DFT results

When Sc₂CoAg (space group No. 123) is calculated with r2SCAN, the position of the reflectivity dip is 520 nm and the minimum reflectance of the dip is 40 %. When TiTa₅Nb₄ (space group No. 12) is calculated with r2SCAN, the position of the reflectivity dip is 550 nm and the minimum reflectance of the dip is 43 %.